Compound	Symmetry	Method	Refractive index at 589 nm (at 38° from a)	Refractive index at 589 nm (at 47° from c)	Refractive index at 589 nm (at 43° from c)
C16H13BrN2O4S	P-1	r2SCAN+rVV10 shifted to the HSE06 gap	1.57	2.08	2.29